Calculated properties

| formula | space group | case | method | theoretical VBM–CBM gap [eV] |
|---|---|---|---|---|
| MoPd2 | R-3m | (0001) surface, 20.2 Å film | rVV10 | 0.00 |